rhombohedral MgHg2ZnTe4 (R3m) / DFT-r2SCAN / average electron effective mass 0.04 m₀